Calculated properties

1. Ba2SmCu3O6 (space group P4/mmm), (100) surface, ending in Cu0.5O (out of Cu3O4) over Ba2SmO2 and, on the other side, ending in Cu2.5O3 (out of Cu3O4) over Ba2SmO2: DFT-r2SCAN mean surface energy 1.12 J/m², mean tensile surface stress averaged over directions 1.1 N/m
2. chalcopyrite NaPN2 (space group I-42d): GW (G0W0@r2SCAN) calculated least direct gap 7.27 eV, quasiparticle weight at valence top 0.80, quasiparticle weight at conduction bottom 0.84